Calculated properties

Within DFT (r2SCAN), the point defect Zr_Hf in Hf2FeIr (Fm-3m) (site fraction 1/16) is found to have a ΔE_sub of 0.26 eV. The 121Sb Mössbauer spectrum of LaMnSb2 (P4/nmm) was studied in r2SCAN+rVV10, where its average isomer shift relative to InSb equals 0.30 mm/s. Within r2SCAN with HSE06 band edges, the point defect Mo_i in 4H-silicon carbide (under the most favorable growth conditions for the defect) is found to have an E_form at the VBM (q = +4) of 5.58 eV, an E_form at the VBM (q = +3) of 5.60 eV, an E_form at the VBM (q = +2) of 6.09 eV, an E_form at the VBM (q = +1) of 7.13 eV, an E_form at the VBM (q = 0) of 9.12 eV and an E_form at the VBM (q = -1) of 12.72 eV. Within DFT (r2SCAN), Cd2Zn2SeS3 (C2) is found to have a directionally averaged hole effective mass (harmonic mean) of 0.346 m_0. olivine iron germanium sulfide (T/K = 600) was studied in DFT (r2SCAN), where its median mean free path of heat carriers equals 10 nm, its median heat-carrier speed equals 2.7 km/s and its median lifetime of heat-carrying phonons equals 3.1 ps. Within DFT (r2SCAN), Hg3ZrSe2F6 (P-3m1) is found to have an in-plane electron effective mass m*ab of 0.72 m_0 and an electron effective mass along c of 0.67 m_0. Within DFT (PBEsol), Ca2RuCuO6 (R3) (on the lattice of Ca2RuAgO6) is found to have a maximum spin magnetic moment on a single atom of 0.911 μ_B. Interstitial O in Ba4Ga2O7 (P21/c) (in the growth that favours it most) was studied in r2SCAN with HSE06 band edges (remark: further charges may be stable), where its E_form at the VBM (q = +1) equals 0.64 eV, its E_form at the VBM (q = 0) equals 1.50 eV, its E_form at the VBM (q = -1) equals 3.59 eV and its E_form at the VBM (q = -2) equals 5.50 eV. Rb2AuPuO6 (I4/mmm) was studied in DFT (r2SCAN), where its in-plane electron effective mass m*ab equals 2.7 m_0. CsTl2InBr4 (P2/m) (at the lattice parameters of RbTl2InBr4) was studied in DFT (r2SCAN), where its calculated band gap Eg equals 2.36 eV. Within hybrid DFT (HSE06), Ti3O (R-3c) (on the lattice of Zr3O) is found to have a density of states N(E) averaged over approximately EF ± 0.2 eV of 0.428 states/eV per atom. Within DFT (PBEsol), Mg7Sn (I4/mmm) (remark: without LO-TO splitting) is found to have a highest-frequency Γ mode without LO–TO splitting of 240 cm^-1. Within r2SCAN+rVV10, amorphous Ge16P15Te34Se35 (at.%) (remark: a learned potential made the glass) is found to have a dens. of 4.617 g/cc, an elastic modulus of 17.7 GPa, an average coordination number of 2.52, an average nearest-neighbor bond length of 2.482 angstrom and a formation energy relative to the pure elements of -0.0110 eV/atom. Within hybrid DFT (HSE06), Ag2SbAlTe4 (C2) is found to have a ΔHf of -0.23 eV/atom. Within DD-r2SCANH, AlBrI2 (Cm) is found to have a calculated max. energy gap near EF of 4.582 eV and a calculated HOMO-LUMO energy gap ΔEHL of 4.582 eV. Within r2SCAN+rVV10, ScPd3(110) (Pm-3m) grown on ThO2(110) (Fm-3m) (remark: this method failed a lab check: work of separation) is found to have a work of separation of 2.37 J/m². Within HSE06+D3(BJ), Cu2TiSnO6 (Pmm2) (remark: not the ground state) is found to have a maximum spin magnetic moment on a single atom of 0.772 μ_B. Hf2AlSi2 (Immm) was studied in r2SCAN+SOC, where its density of states N(E) averaged over approximately EF ± 0.2 eV equals 0.379 states/eV per atom. Cs6Po2Se (Immm) was studied in r2SCAN+rVV10, where its energy above the ground-state hull equals 30 meV atom⁻¹, its cohesive energy of the solid equals 2.53 eV/atom, its crystallographic density Dx equals 4.20 g/cc and its formation enthalpy with spin-orbit coupling equals -1.127 eV/atom. Mn2(OH)2BrCl (P3m1) was studied in r2SCAN+U+rVV10, where its m* of holes parallel to the (001) plane equals 2.2 m_0. Within r2SCAN+rVV10, gadolinium monotelluride (GdTe) (Fm-3m) is found to have a net magnetic moment μ of 0.00 μB per atom. Ca3Ir2Ga2 (Pbcm) was studied in DFT (r2SCAN), where its DOS at the Fermi level equals 0.38 per eV per atom. Mo2Mn5SiB2 (P4/mbm) was studied in DFT (r2SCAN), where its nearest-neighbour bond length d(Mn–B) equals 2.14 angstrom, its nearest-neighbour bond length d(Mn–Si) equals 2.47 angstrom and its nearest-neighbour bond length d(Mo–B) equals 2.48 angstrom. Within DFT (PBEsol), B4PAs2Sb (Pmm2) is found to have a ΔHf of 0.04 eV/atom. Within DFT (r2SCAN), Hf3Bi (Cmcm) is found to have an average volume per atom of 23.0 Å^3/atom. Within r2SCAN with HSE06 band edges, the point defect Ca_i in CaBi2O4 (C2/c) is found to have a zero-phonon line energy E_ZPL for capture of a hole by the defect with charge 0 of 3.01 eV, a reorganisation energy λ for hole capture by a centre of charge 0 of 0.67 eV, a mean phonon energy ħω for hole capture at q = 0 of 35 meV and an emission peak energy for radiative hole capture in charge state 0 of 2.34 eV. Ba2MgAsP (Cmc21) was studied in r2SCAN and r2SCAN+rVV10 (remark: signs depend on the cell's orientation), where its ionic contribution to the Pockels coefficient r33 equals -2.49 pm/V, its ionic contribution to the Pockels coefficient r23 equals 1.69 pm/V, its ionic contribution to the Pockels coefficient r42 equals 1.67 pm/V, its ionic contribution to the Pockels coefficient r13 equals 0.73 pm/V and its ionic contribution to the Pockels coefficient r51 equals 0.53 pm/V. Within DFT (r2SCAN), ordered Ba0.75Sr0.25Al2 (R3m) is found to have a B0 of 46 GPa. Within G0W0+BSE, C4H11NO2Se (Pmn21) (on the lattice of C4H11NO2S) is found to have an EB of the lowest-lying direct exciton of 1.650 eV, a spectral position of the lowest-energy bright exciton of 6.043 eV and a BSE refractive index at 589 nm of 1.638. Mo2N(001) (I41/amd)/TiO2(100) (P42/mnm) was studied in r2SCAN+rVV10 with HSE06 band edges (remark: this method failed a lab check: a barrier's change between two metals on one substrate), where its n-type barrier height equals 0.478 eV and its p-type barrier height equals 2.90 eV. Within r2SCAN + spin-orbit coupling, Zr3Co6Ga2 (Im-3m) is found to have a Zr orbital moment for magnetization along the a axis of -0.004 μ_B and a Co orbital moment for magnetization along the a axis of 0.066 μ_B. Cmc21 SrBi2Ta2O9(100) on Fd-3m Co3O4(100) was studied in r2SCAN+rVV10 with HSE06 band edges, where its barrier height for holes going from SrBi2Ta2O9 to Co3O4 equals -0.68 eV and its barrier height for electrons going from Co3O4 to SrBi2Ta2O9 equals -0.15 eV.